Calculated properties

GaAlBSb3 [C2221] was studied in DFT (PBEsol), where its unit cell volume equals 590.8 Å³, its number of atoms in the cell equals 24 and its volume per atom equals 24.62 Å³. Within r²SCAN+rVV10, MnBrCl [Pmmn, orthorhombic] is found to have a cell volume V (Z = 2) of 165.4 Å³.